{"formula": "CaV(BO3)2", "sg": "P-1, triclinic", "xc": "r²SCAN+U shifted to the HSE06 gap", "refractive index at 589 nm (at 41° from c)": 1.86, "refractive index at 589 nm (at 49° from c)": 2.00, "refractive index at 589 nm (at 29° from a)": 2.09}
{"formula": "NH4CaCl3", "sg": "Pmc21", "xc": "r²SCAN shifted to the HSE06 gap", "refractive index at 589 nm (along a)": 1.65, "refractive index at 589 nm (along b)": 1.65, "refractive index at 589 nm (along c)": 1.64}
{"formula": "TiSnO3", "sg": "I4/m, tetragonal", "xc": "r²SCAN+rVV10 shifted to the HSE06 gap", "refractive index at 589 nm (across c)": 2.53, "refractive index at 589 nm (along c)": 2.49}
{"formula": "NaAgCaCl4", "sg": "Imma, orthorhombic", "xc": "r²SCAN+rVV10 shifted to the HSE06 gap", "refractive index at 589 nm (along a)": 1.70, "refractive index at 589 nm (along b)": 1.72, "refractive index at 589 nm (along c)": 1.72}
{"formula": "HgFe(SCN)4", "sg": "I-4", "xc": "r²SCAN shifted to the HSE06 gap", "refractive index at 589 nm (across c)": 2.22, "refractive index at 589 nm (along c)": 1.90}
{"formula": "Sr3(BO3)2", "sg": "Pnnm, orthorhombic", "xc": "r²SCAN shifted to the HSE06 gap", "refractive index at 589 nm (along a)": 1.68, "refractive index at 589 nm (along b)": 1.66, "refractive index at 589 nm (along c)": 1.68}
{"formula": "RbScCl4", "sg": "Pbcn", "xc": "r²SCAN+rVV10 shifted to the HSE06 gap", "refractive index at 589 nm (along a)": 1.67, "refractive index at 589 nm (along b)": 1.68, "refractive index at 589 nm (along c)": 1.65}
{"formula": "KUO2(SO4)(OH)·H2O", "sg": "P21/c, monoclinic", "xc": "r²SCAN shifted to the HSE06 gap", "refractive index at 589 nm (at 30° from c)": 1.64, "refractive index at 589 nm (along b)": 1.70, "refractive index at 589 nm (at 12° from a)": 1.76}